Cs6Te2S (space group Immm, No. 71) by GGA-PBE → conventional cell volume (18 atoms) 1002 Å³, volume per atom 55.66 Å³
intermetallic Sc3MgCd4 (space group Im-3m, No. 229) by r²SCAN → conventional cell volume 344.5 Å³, number of atoms in the cell 16, volume per atom 21.53 Å³
AgHgInSe3 (silver mercury indium selenide) (space group Cm, No. 8) by r²SCAN → conventional cell volume (Z = 2) 343.4 Å³
Cs2ZnSi (space group Cmcm) by r²SCAN → conventional cell volume (Z = 4) 609.6 Å³, volume per atom 38.10 Å³
CdZr2N (cadmium zirconium nitride) (space group R-3m, No. 166) by GGA-PBEsol → conventional cell volume (hexagonal axes) 204.3 Å³, number of formula units Z 3
SrGeOSe2 (space group P212121, No. 19) by r²SCAN+rVV10 → conventional cell volume 481.0 Å³, number of atoms in the cell 20
Mg2Hg4S2TeSe3 (space group P1, No. 1) by HSE → conventional cell volume 337.0 Å³, number of formula units Z 1
BaAg2O2 (barium silver oxide) (space group I41/amd, No. 141) by GGA-PBEsol → conventional cell volume 362.9 Å³, number of atoms in the cell 20, volume per atom 18.14 Å³
MgHgZnS3 (magnesium mercury zinc sulfide) (space group Imm2, No. 44) by GGA-PBEsol → conventional cell volume (12 atoms) 267.4 Å³, volume per atom 22.29 Å³
Ag (space group Im-3m) by GGA-PBEsol → conventional cell volume (2 atoms) 33.57 Å³
In3Ga3AlP7 (indium gallium aluminum phosphide) (space group R3m, No. 160) by r²SCAN → conventional cell volume (hexagonal axes) 949.0 Å³, number of formula units Z 3
intermetallic Ti5Ir3 (space group Im-3m, No. 229) by GGA-PBEsol → conventional cell volume (16 atoms) 234.8 Å³
intermetallic Fe2CoPtNi2 (space group P4mm, No. 99) by PET-OMat-S (machine-learned potential) → conventional cell volume (6 atoms) 72.37 Å³
intermetallic AgZr2 (space group Cmmm, No. 65) by MACE-MPA-0 (machine-learned potential) → conventional cell volume 250.1 Å³, number of atoms in the cell 12, volume per atom 20.84 Å³
Pb3Mn5V2O16 (space group P-3m1) by r²SCAN+U → conventional cell volume (26 atoms) 324.0 Å³, volume per atom 12.46 Å³
intermetallic Ag3In4Sn (space group Pm, No. 6) by GGA-PBEsol → conventional cell volume 177.8 Å³, number of atoms in the cell 8
tetragonal PdO (space group P42/mmc) by PET-OMAD-S (machine-learned potential) → conventional cell volume 49.24 Å³, number of formula units Z 2
NaCu2Ge (space group R-3m) by GGA-PBE → conventional cell volume (hexagonal axes) 239.8 Å³, number of atoms in the cell 12
InAl3P3As (space group P3m1, No. 156) by LDA → conventional cell volume 174.0 Å³, number of formula units Z 1
Sc6Mg2N (space group Fm-3m) by r²SCAN → conventional cell volume 762.5 Å³, number of formula units Z 4
BaSr12 (space group I4/m) by r²SCAN → conventional cell volume 1510 Å³, number of atoms in the cell 26, volume per atom 58.09 Å³
RuNi2AlC (space group P4/mmm) by optPBE-vdW → conventional cell volume (5 atoms) 58.00 Å³
Ca3Ge (calcium germanide) (space group Cmcm, No. 63) by r²SCAN → conventional cell volume (Z = 4) 526.1 Å³
AlSiO3 (space group P-31m) by HISS → conventional cell volume (Z = 2) 106.1 Å³